Computed values

| compound | symmetry | method | result |
|---|---|---|---|
| YMo$_6$Se$_8$ | R$\bar{3}$ | r2SCAN+DMFT at 600 K with a fixed double counting | magnetic-ion character at the poorer band edge in DMFT, set to 0 if gapless or if a wide band determines the gap 0.00 % |
| B1 holmium phosphide | - | r2SCAN | per-atom electron population of the occupied Ho(5d) states 2.0; per-atom electron population of the occupied P(3p) states 4.0; barycentre of the filled part of the P 3p band referenced to the Fermi energy -2.25 eV |
| zircon-type scandium phosphate | I4$_1$/amd | r2SCAN | bulk elastic modulus 171 GPa |
| MoCr$_4$Al | F$\bar{4}$3m | LDA | E$_f$ -0.07 eV/atom |